{"compound": "Hf₃ScMg₂N₆", "space_group": "C2/m, monoclinic", "method": "r²SCAN", "⟨q_Bader⟩(Mg) [e]": 1.72, "⟨q_Bader⟩(Sc) [e]": 1.83, "⟨q_Bader⟩(Hf) [e]": 2.28, "⟨q_Bader⟩(N) [e]": -2.02}
{"compound": "KNaTlCl3", "space_group": "P21/m", "method": "r2SCAN+rVV10", "⟨q_Bader⟩(K) [e]": 0.86, "⟨q_Bader⟩(Na) [e]": 0.87, "⟨q_Bader⟩(Tl) [e]": 0.69, "⟨q_Bader⟩(Cl) [e]": -0.81}